Computed values

[r2SCAN with HSE06 band edges] NaBS2 in R-3c, #167, B antisite on the S site (BS), at (0.88, 0, 0.25), Wyckoff 18e, for the growth condition that minimizes the defect's E_f: E_f(q = +2, EF = E_VBM) = 1.48 eV, E_f(q = +1, EF = E_VBM) = 2.05 eV, E_f(q = 0, EF = E_VBM) = 2.77 eV, E_f(q = -1, EF = E_VBM) = 4.67 eV, E_f(q = -2, EF = E_VBM) = 8.01 eV, E_f(q = -3, EF = E_VBM) = 12.03 eV